Computed values

With r2SCAN, we obtain for CaAl$_{2}$SiS$_{6}$ (Cccm) a volume of the unit cell of 1848 Å³ and a number of atoms in the cell of 80.
With r2SCAN+rVV10, we obtain for Zr$_{2}$N$_{2}$S (P6$_{3}$/mmc) a volume of the unit cell of 144.8 Å³ and a number of formula units Z of 2.
Calculations on HfTiO4 (Pmn21) with PBEsol yield a volume of the unit cell of 222.3 Å³, a number of atoms in the cell of 12 and a volume per atom of 18.53 Å³.
Calculations on C10H6As4O4 (Fmmm) with HSE06+D3(BJ) yield a volume of the unit cell of 1389 Å³ and a number of atoms in the cell of 96.
With PBEsol+D3(BJ), we obtain for ordered GaTe$_{0.5}$S$_{0.5}$ (P6$_{3}$mc) a volume of the unit cell of 197.8 Å³, a number of atoms in the cell of 8 and a volume per atom of 24.73 Å³.
With HSE06, we obtain for Bi$_{2}$O$_{3}$ (Ia-3) a volume of the unit cell of 1363 Å³ and a number of formula units Z of 16.
With PBE, we obtain for MnP-type PtGe (Pnma) a volume of the unit cell of 134.7 Å³ and a number of formula units Z of 4.
With rev-vdW-DF2, we obtain for PbZnSSe (P-6m2) a volume of the unit cell (Z = 2) of 247.0 Å³.
Calculations on CsOH (Cmc2$_{1}$) with revTPSS yield a volume of the unit cell (12 atoms) of 224.0 Å³ and a volume per atom of 18.67 Å³.
Calculations on MgB$_{2}$O$_{4}$ (Pbcn) with HSE06 yield a volume of the unit cell (Z = 4) of 277.2 Å³.
Calculations on Al3B3N5P (Amm2) with LDA yield a volume of the unit cell of 281.2 Å³ and a number of formula units Z of 2.
Calculations on Y$_{4}$AlSi$_{3}$ (I4/mcm) with r2SCAN yield a volume of the unit cell (Z = 4) of 715.2 Å³.